Ba2BiSbO6 in Fm-3m, electrons; r2SCAN + SOC; Seebeck coefficient at 300 K and a carrier concentration of 1e+18 cm⁻³: -483 uV/K; Seebeck coefficient at 300 K and a carrier concentration of 1e+19 cm⁻³: -288 uV/K; Seebeck coefficient at 300 K and a carrier concentration of 1e+20 cm⁻³: -118 uV/K; Seebeck coefficient at 300 K and a carrier concentration of 1e+21 cm⁻³: -35 uV/K
Ag2SiTe4Zn in I-42m, no. 121, hole transport; r2SCAN + SOC (remark: The undoped crystal's own electrons and holes change the coefficient by 10 μV/K or more up to 10¹⁸ per cm³ at 600 K and up to 10¹⁹ at 900 K, and the second set's often at heavier doping and lower temperature too. Those values, of which some even have their sign reversed, hang on the gap, and on giving electrons and holes the same relaxation time. r2SCAN usually makes a gap too narrow. HSE06 gives these bands a gap of 0.75 eV); Seebeck coefficient at 300 K and a carrier concentration of 1e+18 cm⁻³: 325 uV/K; Seebeck coefficient at 300 K and a carrier concentration of 1e+19 cm⁻³: 174 uV/K; Seebeck coefficient at 300 K and a carrier concentration of 1e+20 cm⁻³: 106 uV/K; Seebeck coefficient at 300 K and a carrier concentration of 1e+21 cm⁻³: 52 uV/K
GeRuTi in Ima2, no. 46, hole transport; r2SCAN + SOC (remark: The undoped crystal's own electrons and holes change the coefficient by 10 μV/K or more up to 10²¹ per cm³ at 300 K, up to 10²¹ at 600 K and up to 10²¹ at 900 K, and the second set's often at heavier doping and lower temperature too. Those values, of which some even have their sign reversed, hang on the overlap, and on giving electrons and holes the same relaxation time. HSE06 gives these bands no gap); Seebeck coefficient at 300 K and a carrier concentration of 1e+18 cm⁻³: 1 uV/K; Seebeck coefficient at 300 K and a carrier concentration of 1e+19 cm⁻³: 1 uV/K; Seebeck coefficient at 300 K and a carrier concentration of 1e+20 cm⁻³: 1 uV/K; Seebeck coefficient at 300 K and a carrier concentration of 1e+21 cm⁻³: 2 uV/K
spinel S4Y2Zn, hole transport; HSE06 + SOC; Seebeck coefficient at 300 K and a carrier concentration of 1e+18 cm⁻³: 549 uV/K; Seebeck coefficient at 300 K and a carrier concentration of 1e+19 cm⁻³: 353 uV/K; Seebeck coefficient at 300 K and a carrier concentration of 1e+20 cm⁻³: 174 uV/K; Seebeck coefficient at 300 K and a carrier concentration of 1e+21 cm⁻³: 65 uV/K
BaMg2Sn2 in P4/nmm, no. 129, hole transport; r2SCAN + SOC (remark: The undoped crystal's own electrons and holes change the coefficient by 10 μV/K or more up to 10²¹ per cm³ at 300 K, up to 10²¹ at 600 K and up to 10²¹ at 900 K, and the second set's often at heavier doping and lower temperature too. Those values, of which some even have their sign reversed, hang on the overlap, and on giving electrons and holes the same relaxation time. r2SCAN can close a real gap. HSE06 gives these bands no gap); Seebeck coefficient at 300 K and a carrier concentration of 1e+18 cm⁻³: 3 uV/K; Seebeck coefficient at 300 K and a carrier concentration of 1e+19 cm⁻³: 3 uV/K; Seebeck coefficient at 300 K and a carrier concentration of 1e+21 cm⁻³: -13 uV/K
HgS in P6_3/m, no. 176, hole transport; r2SCAN + SOC (remark: The undoped crystal's own electrons and holes change the coefficient by 10 μV/K or more up to 10¹⁸ per cm³ at 300 K, up to 10¹⁹ at 600 K and up to 10²⁰ at 900 K, and the second set's often at heavier doping and lower temperature too. Those values, of which some even have their sign reversed, hang on the gap, and on giving electrons and holes the same relaxation time. r2SCAN usually makes a gap too narrow. HSE06 gives these bands a gap of 0.67 eV); Seebeck coefficient at 300 K and a carrier concentration of 1e+18 cm⁻³: 209 uV/K; Seebeck coefficient at 300 K and a carrier concentration of 1e+19 cm⁻³: 191 uV/K; Seebeck coefficient at 300 K and a carrier concentration of 1e+20 cm⁻³: 68 uV/K
Bi2Cl8Hg3S2 in C2/m, no. 12, n-type carriers; HSE06 + SOC; Seebeck coefficient at 300 K and a carrier concentration of 1e+18 cm⁻³: -628 uV/K; Seebeck coefficient at 300 K and a carrier concentration of 1e+19 cm⁻³: -430 uV/K; Seebeck coefficient at 300 K and a carrier concentration of 1e+20 cm⁻³: -236 uV/K; Seebeck coefficient at 300 K and a carrier concentration of 1e+21 cm⁻³: -61 uV/K
BiScSe3 in R3m, holes; r2SCAN + SOC (remark: The undoped crystal's own electrons and holes change the coefficient by 10 μV/K or more up to 10¹⁸ per cm³ at 600 K and up to 10¹⁹ at 900 K, and the second set's often at heavier doping and lower temperature too. Those values hang on the gap, and on giving electrons and holes the same relaxation time. r2SCAN usually makes a gap too narrow. HSE06 gives these bands a gap of 0.65 eV); Seebeck coefficient at 300 K and a carrier concentration of 1e+18 cm⁻³: 398 uV/K; Seebeck coefficient at 300 K and a carrier concentration of 1e+19 cm⁻³: 208 uV/K; Seebeck coefficient at 300 K and a carrier concentration of 1e+20 cm⁻³: 84 uV/K; Seebeck coefficient at 300 K and a carrier concentration of 1e+21 cm⁻³: 24 uV/K